DFT results

When Ba4 Co1 O12 Os2 (R-3m) is calculated with r2SCAN+U, the net moment is 0.05 μB/atom.
We ran r2SCAN meta-GGA on LaRh2Bi2 (P4/nmm) and found that its net moment is 0.10 μB/atom.
We ran r2SCAN meta-GGA on Cu1 La1 Pu1 S4 (P-1) and found that its net moment is 0.71 μB/atom.
When H2 K1 O6 P2 V1 (Cmc2_1) is calculated with r2SCAN+U, the net moment is 0.17 μB/atom.
When C2 Gd1 (I4/mmm) is calculated with RPBE (remark: in its own antiferromagnetic order), the net moment is 0.00 μB/atom.
When N3 Sc2 Zr1 (C2/m) is calculated with r2SCAN meta-GGA, the net moment is 0.00 μB/atom.
We ran DFT (PBEsol) on MnNi7 (Fm-3m) and found that its net moment is 0.96 μB/atom.
When AgCuAsS4 (I-4) is calculated with r2SCAN meta-GGA, the net moment is 0.12 μB/atom.